When the O vacancy (VO) in hexagonal La₂O₃ (2d site at (1/3, 2/3, 0.65), at the chemical potential limit minimizing the defect formation energy) is calculated with r²SCAN with HSE06 band edges (remark: further charges may be stable), the formation energy E_f of the defect with charge +2 for a Fermi level at the top of the valence band is -7.43 eV, the formation energy E_f of the defect with charge +1 for a Fermi level at the top of the valence band is -3.71 eV and the formation energy E_f of the defect with charge 0 for a Fermi level at the top of the valence band is 0.76 eV.
We ran r²SCAN+rVV10 with HSE06 band edges on the N vacancy (VN) in triclinic C₁₇H₁₀AgF₅N₄O₂ (space group #2) (Wyckoff 2i, x = 0.32, y = 0.88, z = 0.52, at equilibrium with the decomposition phases) and found that its formation energy E_f of the defect with charge -1 for a Fermi level at the top of the valence band is 2.73 eV.
When a Zn-on-Mg antisite defect (ZnMg) in monoclinic MgO₄Zn₃ (space group #8) (growth conditions giving the lowest defect formation energy) is calculated with r²SCAN with HSE06 band edges (remark: Its formation energy is below zero at every Fermi level, so either the crystal takes up this defect in bulk, or a competing phase that would limit it isn't listed), the formation energy E_f of the defect with charge 0 for a Fermi level at the top of the valence band is -0.11 eV.
We ran r²SCAN with HSE06 band edges on the Ag vacancy (VAg) in spinel AgIn₅S₈ (growth conditions giving the lowest defect formation energy) and found that its formation energy E_f of the defect with charge +3 for a Fermi level at the top of the valence band is -0.27 eV, its formation energy E_f of the defect with charge +2 for a Fermi level at the top of the valence band is 0.37 eV, its formation energy E_f of the defect with charge +1 for a Fermi level at the top of the valence band is 0.97 eV and its formation energy E_f of the defect with charge -1 for a Fermi level at the top of the valence band is 1.42 eV.
When substitutional Fe on the Ta site (FeTa) in B-O₅Ta₂ (growth conditions giving the lowest defect formation energy) is calculated with r²SCAN with HSE06 band edges, the formation energy E_f of the defect with charge +1 for a Fermi level at the top of the valence band is 1.84 eV, the formation energy E_f of the defect with charge 0 for a Fermi level at the top of the valence band is 2.75 eV, the formation energy E_f of the defect with charge -1 for a Fermi level at the top of the valence band is 4.37 eV, the formation energy E_f of the defect with charge -2 for a Fermi level at the top of the valence band is 5.99 eV and the formation energy E_f of the defect with charge -3 for a Fermi level at the top of the valence band is 9.81 eV.
We ran r²SCAN+rVV10 with HSE06 band edges on N on Se's site in Cd4Te3Se (space group Pmm2) (in the growth that favours it most) and found that its formation energy E_f of the defect with charge 0 for a Fermi level at the top of the valence band is 3.44 eV and its formation energy E_f of the defect with charge -1 for a Fermi level at the top of the valence band is 3.48 eV.
We ran r²SCAN with HSE06 band edges on substitutional Mg on the Al site (MgAl) in tetragonal AlGaP₂ (space group #115) (growth conditions giving the lowest defect formation energy) and found that its formation energy E_f of the defect with charge 0 for a Fermi level at the top of the valence band is 1.72 eV and its formation energy E_f of the defect with charge -1 for a Fermi level at the top of the valence band is 1.78 eV.
We ran r²SCAN with HSE06 band edges on the Se self-interstitial (Seᵢ) in orthorhombic Mg₃S₂Se (space group #71) (growth conditions giving the lowest defect formation energy) and found that its formation energy E_f of the defect with charge +2 for a Fermi level at the top of the valence band is 1.73 eV and its formation energy E_f of the defect with charge 0 for a Fermi level at the top of the valence band is 2.52 eV.
We ran r²SCAN with HSE06 band edges on the O vacancy (VO) in tetragonal Cd₃O₅Si (space group #129) (growth environment most conducive to this defect, lattice site 2c (0.25, 0.25, 0.89)) (remark: further charges may be stable) and found that its formation energy E_f of the defect with charge +2 for a Fermi level at the top of the valence band is -3.56 eV, its formation energy E_f of the defect with charge +1 for a Fermi level at the top of the valence band is -1.64 eV and its formation energy E_f of the defect with charge 0 for a Fermi level at the top of the valence band is 0.34 eV.
When the Si vacancy (VSi) in monoclinic BaN₁₀Si₇ (space group #7) (2a site (0.42, 0.03, 0.34), most favorable growth conditions for the defect) is calculated with r²SCAN with HSE06 band edges (remark: further charges may be stable), the formation energy E_f of the defect with charge +4 for a Fermi level at the top of the valence band is 3.54 eV, the formation energy E_f of the defect with charge +3 for a Fermi level at the top of the valence band is 3.67 eV, the formation energy E_f of the defect with charge +2 for a Fermi level at the top of the valence band is 4.23 eV, the formation energy E_f of the defect with charge +1 for a Fermi level at the top of the valence band is 6.04 eV, the formation energy E_f of the defect with charge 0 for a Fermi level at the top of the valence band is 8.09 eV and the formation energy E_f of the defect with charge -1 for a Fermi level at the top of the valence band is 10.20 eV.
We ran r²SCAN with HSE06 band edges on F on S's site in zinc-blende BeS (space group F-43m) (in the growth that favours it most) (remark: further charges may be stable) and found that its formation energy E_f of the defect with charge +1 for a Fermi level at the top of the valence band is -0.52 eV and its formation energy E_f of the defect with charge -1 for a Fermi level at the top of the valence band is 6.95 eV.
We ran r²SCAN+rVV10 with HSE06 band edges on N on S's site in GeSb4S7 (space group P21/m) (site 2e at 0.26 0.25 0.46, in the growth that favours it most) and found that its formation energy E_f of the defect with charge +1 for a Fermi level at the top of the valence band is 1.94 eV, its formation energy E_f of the defect with charge 0 for a Fermi level at the top of the valence band is 2.58 eV and its formation energy E_f of the defect with charge -1 for a Fermi level at the top of the valence band is 2.98 eV.
We ran r²SCAN with HSE06 band edges on Cl on S's site in LaCuS2 (space group P21/c) (site 4e at 0.42 0.12 0.72, in the growth that favours it most) (remark: further charges may be stable) and found that its formation energy E_f of the defect with charge +1 for a Fermi level at the top of the valence band is -0.24 eV and its formation energy E_f of the defect with charge -1 for a Fermi level at the top of the valence band is 3.93 eV.
We ran r²SCAN+rVV10 with HSE06 band edges on the P vacancy (VP) in orthorhombic P₂Sr₂Zn (space group #36) (4a site (0, 0.44, 0.8), most favorable growth conditions for the defect) (remark: further charges may be stable) and found that its formation energy E_f of the defect with charge +2 for a Fermi level at the top of the valence band is -0.14 eV, its formation energy E_f of the defect with charge +1 for a Fermi level at the top of the valence band is 0.43 eV, its formation energy E_f of the defect with charge 0 for a Fermi level at the top of the valence band is 1.58 eV and its formation energy E_f of the defect with charge -1 for a Fermi level at the top of the valence band is 3.01 eV.
We ran r²SCAN with HSE06 band edges on substitutional C on the Ga site (CGa) in monoclinic Ga₂O₃ (Wyckoff position 4i (0.09, 0, 0.29), at the chemical potential limit that most favours the defect) (remark: further charges may be stable) and found that its formation energy E_f of the defect with charge +1 for a Fermi level at the top of the valence band is -0.97 eV, its formation energy E_f of the defect with charge 0 for a Fermi level at the top of the valence band is 3.18 eV and its formation energy E_f of the defect with charge -1 for a Fermi level at the top of the valence band is 7.92 eV.
When the Ta self-interstitial (Taᵢ) in orthorhombic MgO₆Ta₂ (space group #60) (growth conditions giving the lowest defect formation energy) is calculated with r²SCAN with HSE06 band edges (remark: further charges may be stable), the formation energy E_f of the defect with charge -1 for a Fermi level at the top of the valence band is 9.99 eV, the formation energy E_f of the defect with charge -2 for a Fermi level at the top of the valence band is 15.16 eV and the formation energy E_f of the defect with charge -3 for a Fermi level at the top of the valence band is 20.29 eV.
We ran r²SCAN with HSE06 band edges on the Tm self-interstitial (Tmᵢ) in rhombohedral O₁₂Tm₆U (space group #148) (growth conditions giving the lowest defect formation energy) (remark: further charges may be stable) and found that its formation energy E_f of the defect with charge +3 for a Fermi level at the top of the valence band is -4.31 eV and its formation energy E_f of the defect with charge +2 for a Fermi level at the top of the valence band is -2.21 eV.
We ran r²SCAN with HSE06 band edges on substitutional F on the O site (FO) in rhombohedral CN₂OSr₂ (space group #166) (growth conditions giving the lowest defect formation energy) (remark: further charges may be stable) and found that its formation energy E_f of the defect with charge +1 for a Fermi level at the top of the valence band is -2.87 eV and its formation energy E_f of the defect with charge -1 for a Fermi level at the top of the valence band is 6.54 eV.
We ran r²SCAN with HSE06 band edges on Al on Mg's site in MgBeSn2P4 (space group I-4) (in the growth that favours it most) and found that its formation energy E_f of the defect with charge +1 for a Fermi level at the top of the valence band is -0.92 eV and its formation energy E_f of the defect with charge 0 for a Fermi level at the top of the valence band is 0.93 eV.
When a S-on-In antisite defect (SIn) in trigonal Bi₄In₂S₉ (space group #165) (growth conditions giving the lowest defect formation energy) is calculated with r²SCAN+rVV10 with HSE06 band edges, the formation energy E_f of the defect with charge +1 for a Fermi level at the top of the valence band is 0.96 eV, the formation energy E_f of the defect with charge 0 for a Fermi level at the top of the valence band is 1.61 eV and the formation energy E_f of the defect with charge -1 for a Fermi level at the top of the valence band is 1.86 eV.
We ran r²SCAN with HSE06 band edges on substitutional Li on the Ca site (LiCa) in orthorhombic CaIn₂S₄ (space group #66) (growth conditions giving the lowest defect formation energy) (remark: further charges may be stable) and found that its formation energy E_f of the defect with charge 0 for a Fermi level at the top of the valence band is 1.83 eV and its formation energy E_f of the defect with charge -1 for a Fermi level at the top of the valence band is 2.35 eV.
We ran r²SCAN+rVV10 with HSE06 band edges on substitutional N on the Te site (NTe) in rhombohedral CaSeSrTe (space group #160) (growth conditions giving the lowest defect formation energy) (remark: further charges may be stable) and found that its formation energy E_f of the defect with charge 0 for a Fermi level at the top of the valence band is 2.37 eV and its formation energy E_f of the defect with charge -1 for a Fermi level at the top of the valence band is 3.03 eV.
We ran r²SCAN with HSE06 band edges on substitutional Cl on the O site (ClO) in orthorhombic O₆ScY₃ (space group #36) (Wyckoff position 8b at (0.16, 0.01, 0.27), most favourable chemical potential limit for the defect) (remark: further charges may be stable) and found that its formation energy E_f of the defect with charge +1 for a Fermi level at the top of the valence band is -2.54 eV and its formation energy E_f of the defect with charge 0 for a Fermi level at the top of the valence band is 2.08 eV.
We ran r²SCAN+rVV10 with HSE06 band edges on substitutional Se on the P site (SeP) in hexagonal In₂P₂Sr (space group #194) (growth conditions giving the lowest defect formation energy) (remark: further charges may be stable) and found that its formation energy E_f of the defect with charge +1 for a Fermi level at the top of the valence band is 0.76 eV and its formation energy E_f of the defect with charge -1 for a Fermi level at the top of the valence band is 2.83 eV.